| compound | space group | method | remark | result |
|---|---|---|---|---|
| hexagonal Si8H3Br3 | P63 | r²SCAN | - | unit cell volume 615.2 Å³; number of atoms in the cell 28 |
| cubic Ni6Cd2B | Fm-3m | GGA-PBE | - | volume of the unit cell (Z = 4) 439.6 Å³; volume per atom 12.21 Å³ |
| tetragonal Sr2ZrRuO6 | P4/mmm | SevenNet-0 (machine-learned potential) | - | unit-cell volume 137.3 Å³; number of formula units Z 1 |
| tetragonal Sc2PdGa8 | P4/mmm | r²SCAN | - | unit cell volume (Z = 1) 188.1 Å³ |
| orthorhombic CS2 (carbon disulfide) | Pnma | PET-OMat-S+D3(BJ) (machine-learned potential) | - | volume of the unit cell 310.8 Å³; number of atoms in the cell 12; volume per atom 25.90 Å³ |
| trigonal Fe6SnPb2Si3 | P3m1 | GGA-PBEsol | - | cell volume 181.2 Å³; number of formula units Z 1; volume per atom 15.10 Å³ |
| rhombohedral GeC (germanium carbide) | R-3m | GFN1-xTB (tight binding) | - | conventional cell volume (hexagonal axes) 155.0 Å³; number of formula units Z 6; volume per atom 12.92 Å³ |
| monoclinic Bi4P4Te3S3 | P2/m | SevenNet-l3i5 (machine-learned potential) | doubtful: it relaxed to a cell whose proportions differ from the given one's by over 8% | unit cell volume 392.3 Å³; number of atoms in the cell 14 |
| tetragonal Nd3Mn6Al2 | I-42m | GGA-PBE | - | unit cell volume (44 atoms) 835.6 Å³ |
| trigonal Zn3SeTe2 | P3m1 | MS2 | - | volume of the unit cell (Z = 1) 156.5 Å³ |
| AuTiO3 | Cmmm | HSE | - | unit-cell volume 234.2 Å³; number of atoms in the cell 20 |
| BiInTe | Pnma | vdW-DF-cx | - | volume of the conventional unit cell (Z = 4) 399.1 Å³ |
| hexagonal Sc3SnP2 | P63/mmc | optB88-vdW | - | unit cell volume (12 atoms) 249.3 Å³ |
| hexagonal Mn6Si2B | P-62m | r²SCAN | - | unit-cell volume 100.8 Å³; number of formula units Z 1 |
| hexagonal SrIn2P2 | P63/mmc | r2SCAN+rVV10 | - | cell volume V 260.6 Å³; number of atoms in the cell 10 |
| monoclinic Se (selenium) | C2/m | GGA-PBEsol | - | unit cell volume (6 atoms) 131.1 Å³; volume per atom 21.85 Å³ |
| orthorhombic CaH2 (calcium hydride) | Cmce | GGA-PBE | - | unit cell volume (12 atoms) 151.7 Å³; volume per atom 12.64 Å³ |
| rhombohedral Mg2Zn2S3Se | R-3m | r²SCAN | - | cell volume (hexagonal axes) 420.7 Å³; number of formula units Z 3 |
| monoclinic WGeSi | Cm | GGA-PBEsol | - | unit cell volume (Z = 8) 339.0 Å³ |
| monoclinic CeCuOTe | P21/m | r²SCAN | - | unit-cell volume (8 atoms) 160.2 Å³ |
| monoclinic In4AlP2Sb3 | C2 | GGA-PBEsol | - | volume of the conventional unit cell (20 atoms) 582.0 Å³; volume per atom 29.10 Å³ |
| Mg6Zr2C | R-3m | r²SCAN | - | volume of the conventional unit cell (hexagonal axes) 575.4 Å³; number of atoms in the cell 27 |
| rhombohedral LiTaSe3 | R3c | MACE-MPA-0 (machine-learned potential) | - | unit cell volume (hexagonal axes, Z = 6) 672.0 Å³ |
| trigonal ordered InP0.5As0.5 | P3m1 | GGA-PBE | - | conventional cell volume (4 atoms) 112.0 Å³ |